Calculated properties

With r²SCAN + SOC, we obtain for electrons in Cu2HgSiTe3S (space group Cm) (remark: The undoped crystal's own electrons and holes change the coefficient by 10 μV/K or more up to 10¹⁹ per cm³ at 600 K and up to 10¹⁹ at 900 K, and the second set's often at heavier doping and lower temperature too. Those values hang on the gap, and on giving electrons and holes the same relaxation time. r2SCAN usually makes a gap too narrow. HSE06 gives these bands a gap of 0.70 eV) a highest power factor over relaxation time (300 K) of 3.2 ×10¹⁰ W/(m K² s), a highest power factor over relaxation time (600 K) of 12 ×10¹⁰ W/(m K² s) and a highest power factor over relaxation time (900 K) of 25 ×10¹⁰ W/(m K² s). With HSE06 + SOC, we obtain for electrons in lithium hexahydridoplatinate(IV) (Li2PtH6) (space group Fm-3m) a highest power factor over relaxation time (300 K) of 8.3 ×10¹⁰ W/(m K² s), a highest power factor over relaxation time (600 K) of 23 ×10¹⁰ W/(m K² s) and a highest power factor over relaxation time (900 K) of 42 ×10¹⁰ W/(m K² s). Calculations on holes in half-Heusler ScPdBi (space group F-43m) with HSE06 + SOC yield a highest power factor over relaxation time (300 K) of 5.2 ×10¹⁰ W/(m K² s), a highest power factor over relaxation time (600 K) of 14 ×10¹⁰ W/(m K² s) and a highest power factor over relaxation time (900 K) of 25 ×10¹⁰ W/(m K² s). With HSE06 + SOC, we obtain for electrons in Sc2GeSe4 (space group Fd-3m) a highest power factor over relaxation time (300 K) of 34 ×10¹⁰ W/(m K² s), a highest power factor over relaxation time (600 K) of 65 ×10¹⁰ W/(m K² s) and a highest power factor over relaxation time (900 K) of 84 ×10¹⁰ W/(m K² s). Calculations on electrons in M-fergusonite samarium niobate with HSE06 yield a highest power factor over relaxation time (300 K) of 16 ×10¹⁰ W/(m K² s), a highest power factor over relaxation time (600 K) of 37 ×10¹⁰ W/(m K² s) and a highest power factor over relaxation time (900 K) of 47 ×10¹⁰ W/(m K² s). With r²SCAN + SOC, we obtain for holes in Sm2O2Se (space group P-3m1) a highest power factor over relaxation time (300 K) of 5.2 ×10¹⁰ W/(m K² s), a highest power factor over relaxation time (600 K) of 14 ×10¹⁰ W/(m K² s) and a highest power factor over relaxation time (900 K) of 26 ×10¹⁰ W/(m K² s). With HSE06 + SOC, we obtain for holes in HgCdTe2 (space group P-4m2) a highest power factor over relaxation time (300 K) of 5.1 ×10¹⁰ W/(m K² s), a highest power factor over relaxation time (600 K) of 14 ×10¹⁰ W/(m K² s) and a highest power factor over relaxation time (900 K) of 28 ×10¹⁰ W/(m K² s). Calculations on electrons in plumboselite (Pb3O2(SeO3)) with HSE06 + SOC yield a highest power factor over relaxation time (with a coefficient of at least 100 microvolt per K, 300 K) of 7.5 ×10¹⁰ W/(m K² s). Calculations on holes in Ba2GaSnP (space group P21/m) with HSE06 + SOC yield a highest power factor over relaxation time (300 K) of 5.1 ×10¹⁰ W/(m K² s), a highest power factor over relaxation time (600 K) of 14 ×10¹⁰ W/(m K² s) and a highest power factor over relaxation time (900 K) of 21 ×10¹⁰ W/(m K² s). Calculations on holes in Tl2SnF6 (space group P-3m1) with r²SCAN + SOC yield a highest power factor over relaxation time (300 K) of 45 ×10¹⁰ W/(m K² s), a highest power factor over relaxation time (600 K) of 59 ×10¹⁰ W/(m K² s) and a highest power factor over relaxation time (900 K) of 64 ×10¹⁰ W/(m K² s). Calculations on holes in AgAuP3 (space group C2/m) with r²SCAN + SOC (remark: The undoped crystal's own electrons and holes change the coefficient by 10 μV/K or more up to 10¹⁸ per cm³ at 300 K, up to 10¹⁹ at 600 K and up to 10²⁰ at 900 K, and the second set's often at heavier doping and lower temperature too. Those values, of which some even have their sign reversed, hang on the gap, and on giving electrons and holes the same relaxation time. r2SCAN usually makes a gap too narrow. HSE06 gives these bands a gap of 0.56 eV) yield a highest power factor over relaxation time (with a coefficient of at least 100 microvolt per K, 600 K) of 10 ×10¹⁰ W/(m K² s) and a highest power factor over relaxation time (with a coefficient of at least 100 microvolt per K, 900 K) of 23 ×10¹⁰ W/(m K² s). Calculations on holes in half-Heusler MgCuSb (space group F-43m) with r²SCAN + SOC (remark: The undoped crystal's own electrons and holes change the coefficient by 10 μV/K or more up to 10²¹ per cm³ at 300 K, up to 10²¹ at 600 K and up to 10²¹ at 900 K, and the second set's often at heavier doping and lower temperature too. Those values hang on the overlap, and on giving electrons and holes the same relaxation time. r2SCAN can close a real gap. HSE06 gives these bands no gap) yield a highest power factor over relaxation time (300 K) of 1.4 ×10¹⁰ W/(m K² s), a highest power factor over relaxation time (600 K) of 5.7 ×10¹⁰ W/(m K² s) and a highest power factor over relaxation time (900 K) of 12 ×10¹⁰ W/(m K² s). With HSE06 + SOC, we obtain for electrons in Zn2Si2SbAs3 (space group C2) a highest power factor over relaxation time (with a coefficient of at least 100 microvolt per K, 300 K) of 2.9 ×10¹⁰ W/(m K² s) and a highest power factor over relaxation time (with a coefficient of at least 100 microvolt per K, 600 K) of 44 ×10¹⁰ W/(m K² s). Calculations on holes in Cd2SiO4 (space group Fddd) with HSE06 + SOC yield a highest power factor over relaxation time (300 K) of 16 ×10¹⁰ W/(m K² s), a highest power factor over relaxation time (600 K) of 32 ×10¹⁰ W/(m K² s) and a highest power factor over relaxation time (900 K) of 38 ×10¹⁰ W/(m K² s). With HSE06 + SOC, we obtain for holes in skippenite (Bi2TeSe2) (space group R-3m) a highest power factor over relaxation time (300 K) of 14 ×10¹⁰ W/(m K² s), a highest power factor over relaxation time (600 K) of 43 ×10¹⁰ W/(m K² s) and a highest power factor over relaxation time (900 K) of 88 ×10¹⁰ W/(m K² s). With HSE06 + SOC, we obtain for holes in Ba3Sc2F12 (space group P4/mbm) (remark: The holes are so heavy that they may hop rather than move in bands, which the calculation assumes) a highest power factor over relaxation time (300 K) of 5.3 ×10¹⁰ W/(m K² s), a highest power factor over relaxation time (600 K) of 7.7 ×10¹⁰ W/(m K² s) and a highest power factor over relaxation time (900 K) of 8.7 ×10¹⁰ W/(m K² s).